Calculated properties

- scandium phosphate (100)/indium (101) interface: r2SCAN+rVV10 (remark: this method failed a lab check: a work of adhesion's change between two substrates) work of separation 0.41 J/m², work of adhesion (at most twice the metal's surface energy) 0.41 J/m², contact angle 101 degrees
- Sc6NbIn5 in Cmmm: r2SCAN interband ε2 (3 eV) 15, interband ε2 (5 eV) 7.8
- Ba4ZnTiTa2O12 in I41/amd: r2SCAN distance to the next valence band 0.00 eV
- NiMn4O5 in R-3m: r2SCAN+U shear modulus 75 GPa, Young's modulus 196 GPa
- monoclinic Pd7Se2 (001) on top of hexagonal Hf5Al3N (10-10): r2SCAN+rVV10 work of separation 4.19 J/m², shortest distance across 2.35 Å, contact potential 0.25 eV
- SnSe, 2D slab, in-plane strain: +3%, biaxial: r2SCAN (remark: doubtful: it relaxed to a cell whose proportions differ from the given one's by over 8%) ionization energy 5.06 eV
- ordered Hf0.5Zr0.5O2 in Pc, Hf-site W complexed with Zr-site La, compositionally ordered alloy: HSE06 (remark: some electrons of La_Zr–W_Hf(-5) may be the host's own; La_Zr–W_Hf(-5) may not be converged) net spin moment (charge -5) 0 μB
- Hf5NbFe4 in P4/mmm: r2SCAN net moment 0.00 μB/atom
- Tm3Pd4Ge4 in Immm: r2SCAN field gradient Vzz (Pd) -4.53 ×10²¹ V/m², field gradient's asymmetry (Pd) 0.16, quadrupole coupling size (Pd) 72.3 MHz, highest NQR line (Pd) 21.6 MHz
- CsK2InAs2 in Ibam: r2SCAN+rVV10 energy above hull 51 meV/atom, cohesive energy 2.48 eV/atom, density 3.65 g/cm³
- RhPtCuAl in F-43m: r2SCAN (remark: metallic, and in good metals electrons carry most of the heat) bulk over shear modulus 2.71, longitudinal sound speed 5.17 km/s, transverse sound speed 2.57 km/s, mean sound speed 2.88 km/s, Debye temperature 363 K, minimum lattice thermal conductivity 1.0 W/(m K)
- Sc2MgGe2 (210) in P4/mbm: r2SCAN work function 4.17 eV
- C8H14O12Zn in P-1: r2SCAN+rVV10 electrons per atom (filled shells, Zn 3d) 10, band centre from the valence band top (filled shells, Zn 3d) -3.31 eV, electrons per atom (filled shells, H 1s) 0.5, band centre from the valence band top (filled shells, H 1s) -6.26 eV, electrons per atom (filled shells, C 2p) 2.4, band centre from the valence band top (filled shells, C 2p) -4.90 eV
- La3FeBi in R3m: HSEsol+SOC theoretical band gap 0.00 eV
- MoFeAl2 in P4/mmm: r2SCAN (remark: With all its spins parallel, the crystal lies 38 meV per spin above this order in r2SCAN, which is far more than in the model. So its spins don't follow the model, and none of these values can be relied on) mean spins with what they induce (Fe) 2.32 μB
- Ca2Ni4CuGe3 in P-4m2: r2SCAN bulk modulus 109 GPa
- Ag3MoBr6Cl2 in C2/m: r2SCAN+U+rVV10 net moment 0.12 μB/atom
- Zr4TiAl3 in Pmma: r2SCAN states at the Fermi level per eV per atom of its element (Zr 4d) 0.71, states at the Fermi level per eV per atom of its element (Ti 3d) 0.56, states at the Fermi level per eV per atom of its element (Al 3p) 0.22
- CsRbSiSeS2 in C2/m: r2SCAN+rVV10 shifted to the HSE06 gap refractive index at 589 nm (along b) 1.91, refractive index at 589 nm (nearly perpendicular to the bc plane) 2.02, refractive index at 589 nm (at 3° from c) 2.07
- Ti6PdSn in R-3: r2SCAN volume 16.9 Å³/atom
- ordered IrGe0.5Si0.5 in P21/c: r2SCAN electrons per atom (filled shells, Si 3p) 2.7, band centre from the Fermi level (filled shells, Si 3p) -4.66 eV
- HgZn2S3 in Fdd2, S on Hg's site: r2SCAN with HSE06 band edges (remark: further charges may be stable) zero phonon line (electron capture at charge +1) 1.38 eV, relaxation energy (electron capture at charge +1) 0.43 eV, mean phonon energy (electron capture at charge +1) 23 meV, lower bound on the Huang Rhys factor (electron capture at charge +1) 18.2, classical barrier to nonradiative capture (electron capture at charge +1) 0.54 eV, emission peak if radiative (electron capture at charge +1) 0.96 eV
- a-Si2N2O, Si-site Mn: HSE06 (remark: this method failed its lab check in oxides; a learned potential made the glass) standard deviation over sites of the transition level above valence band (+1/0) 0.17 eV, standard deviation over sites of the transition level above valence band (0/-1) 0.47 eV, standard deviation over sites of the transition level above valence band (-1/-2) 0.35 eV
- AgRhBr4 in C2/m: r2SCAN+rVV10 nearest neighbours (Rh–Br) 2.50 Å, nearest neighbours (Ag–Br) 2.82 Å